Computed values

According to r²SCAN, MnCo₃ (P6₃/mmc) has a total spin moment of 8.93 μB/formula unit.
According to PBE0, Cr₅B₃ (I4/mcm) has a total spin moment of 1.4 μB/formula unit.